DFT results

ZrTiNbAu [P4mm] was studied in rSCAN (remark: doubtful), where its avg. Fermi velocity vF equals 3.512 10⁵ m/s.